Calculated properties

GaAl6NAs6 in Cm
functional: GFN1-xTB (tight binding)
cell volume (Z = 2): 562.0 Å³

KC₂N₃ in C2/c
functional: HSE06+D3
cell volume (Z = 4): 342.0 Å³

LaPtPb2Si in I4mm
functional: PET-OMAD-S (machine-learned potential)
cell volume: 242.1 Å³
number of atoms in the cell: 10

CuRuRhNi in F-43m
functional: PET-OMat-S (machine-learned potential)
cell volume (Z = 4): 206.8 Å³